Computed values

When RaAl4S7 (space group Pmn21) is calculated with r²SCAN, the root-mean-square displacement of Ra along one axis at 0 K is 0.043 angstrom, the root-mean-square displacement of Al along one axis at 0 K is 0.052 angstrom and the root-mean-square displacement of S along one axis at 0 K is 0.055 angstrom. We ran r²SCAN on SrMgPtZn2 (space group Imm2, orthorhombic) and found that its spectral reflectance R(λ) at 450 nm is 57 %, its spectral reflectance R(λ) at 550 nm is 68 %, its spectral reflectance R(λ) at 633 nm is 73 % and its spectral reflectance R(λ) at 650 nm is 73 %. We ran r²SCAN on Sc3Ru2Sn (space group P4/mmm) and found that its hyperbolic bandwidth is 0.00 eV and its average interband dielectric loss factor ε″ over the 800–2500 nm band is 26. We ran HSE on C24H28Ni2 (space group P-1, triclinic) and found that its calculated E_g^dir is 2.23 eV. When PdPt3S8 (space group C2/m, monoclinic) is calculated with r²SCAN (remark: doubtful: the cell and its end members may not have kept one structure), the energy of mixing ΔE_mix (reference states: PtS2 and PdS2, both in space group Pnnm) is 47.3 meV per atom. When Cu3N (space group Pm-3m, cubic) is calculated with r²SCAN, the slope of the CB edge energy vs. temperature at T = 300 K in a fixed cell is -0.11 meV/K, the fixed-lattice zero-point renormalisation of the conduction band edge is -8 meV and the CBM renormalization at 300 K without thermal expansion is -33 meV. When tetragonal CuGaS2(110) on cubic MnS(100) is calculated with r2SCAN+rVV10, the ideal work of separation (W_sep) is 0.68 J/m2, the d_min (film–substrate) is 2.38 angstrom and the interfacial dipole shift is 1.12 eV. We ran r²SCAN on Mg7In4 (space group P-6m2, hexagonal) and found that its unscreened intraband plasma energy is 5.33 eV, its lowest unscreened intraband plasma energy over electric-field directions is 3.92 eV, its lowest plasmon excitation energy is 11.37 eV, its negative of the ratio of the real to the imaginary part of the permittivity at 633 nm is 0.57, its solar absorptivity of the opaque material is 27 % and its visible light transmission (VLT) through a 10 nm film is 10 %. We ran r²SCAN on Hf3Tc2In (space group P4/mmm) and found that its (ρλ)_max (worst transport axis) is 36.6 ×10⁻¹⁶ Ω m². We ran GGA-PBEsol on Y3Sc2AlN6 (space group P3m1) and found that its lowest optical-branch frequency at the BZ center (negative for an imaginary mode) is 87.59 cm^-1. When LaBiOS2 (space group P4/nmm) is calculated with r2SCAN+rVV10, the absolute value of eQV_zz/h at the bismuth nucleus is 622 MHz, the highest zero-field quadrupole resonance frequency of the Bi nuclei is 104 MHz, the main component V_zz of the EFG tensor at O is 0.96 ×10²¹ V/m², the EFG asymmetry (O) is 0.00, the absolute value of eQV_zz/h at the oxygen nucleus is 0.593 MHz and the highest zero-field quadrupole resonance frequency of the O nuclei is 0.178 MHz. When Rb2KNi2F7 (space group I4/mmm, tetragonal) (T/K = 300) is calculated with r2SCAN+U, the median mean free path of heat-carrying phonons is 14 nm, the median group velocity v_g of the heat carriers is 2.4 km/s and the median relaxation time of heat-carrying phonons is 5.7 ps. We ran r2SCAN+rVV10 on Co3RhSe8 (space group C2/m, monoclinic) and found that its (ρλ)_max (worst transport axis) is 24.5 ×10⁻¹⁶ Ω m². We ran r²SCAN on Ta4GeB (space group P4/mcc, tetragonal) and found that its ε_2^inter(0.5 eV) is 43, its ε_2^inter(0.75 eV) is 36, its ε_2^inter(1 eV) is 33, its ε_2^inter(1.25 eV) is 26, its ε_2^inter(1.5 eV) is 25 and its ε_2^inter(2 eV) is 24. When SrNi2S4 (space group P21/m) is calculated with r²SCAN, the stiffness matrix element C46 is -5.6 GPa. We ran r²SCAN on HfNi5 (space group P6/mmm, hexagonal) and found that its calculated band-gap energy (incl. SOC) is 0.00 eV.